Pb4La4Ti7O24 (lead lanthanum titanium oxide) [I4/mmm, #139] was studied in r2SCANh, where its volume of the conventional unit cell (Z = 2) equals 977.3 Å³. the V-Ga compound V6Ga5 [P63/mmc, #194] was studied in DFT (r2SCAN), where its volume of the conventional unit cell (22 atoms) equals 315.3 Å³. Ba6TiO8 (barium titanium oxide) [Fm-3m, #225] was studied in DFT (r2SCAN), where its volume of the conventional unit cell (Z = 4) equals 1209 Å³. Eu2W3O12 [C2/c] was studied in B3LYP, where its volume of the conventional unit cell (68 atoms) equals 992.8 Å³ and its volume per atom equals 14.60 Å³. Mg6Sb3As [R-3m, #166] was studied in DFT-PBEsol, where its volume of the conventional unit cell (hexagonal axes, 30 atoms) equals 820.3 Å³. In2AlGaS4 (indium aluminum gallium sulfide) [C2, #5] was studied in DFT (r2SCAN) (remark: doubtful: this method may have relaxed the cell to another structure than the given one), where its volume of the conventional unit cell equals 426.3 Å³ and its number of formula units Z equals 2. scandium orthotantalate [P-4m2, #115] was studied in MACE-MPA-0+D3(BJ) (machine-learned potential), where its volume of the conventional unit cell equals 63.09 Å³, its number of atoms in the cell equals 6 and its volume per atom equals 10.52 Å³. YCuMgS3 (yttrium copper magnesium sulfide) [Cmcm, #63] was studied in DFT (r2SCAN), where its volume of the conventional unit cell equals 434.4 Å³ and its number of formula units Z equals 4.